Simulation summary

At the r2SCAN+rVV10, harmonic level, orthorhombic RuRhSb2 (Pmn21, #31) (element: Sb) shows an upper edge divided by lower edge of the lowest-frequency gap in the r2SCAN phonon spectrum (set to 1 without a gap) of 1, a vibrational zero-point energy at the r²SCAN level of 29.7 meV atom⁻¹, a r2SCAN vibrational entropy at 298 K of 134.4 J/(mol K), an average vibrational frequency of Sb (r2SCAN) of 157 cm^-1, a r²SCAN average force constant of antimony of 194 N/m and a single-axis r.m.s. atomic displacement √⟨u²⟩ of Sb at T = 0 K (r2SCAN meta-GGA) of 0.0319 Å.